1. CuPt3O6 (Cmmm): r²SCAN+U cell volume 223.6 Å³, number of formula units Z 2
2. Fr2NaGdBr6 (Fm-3m): r²SCAN+rVV10 cell volume 1445 Å³, number of atoms in the cell 40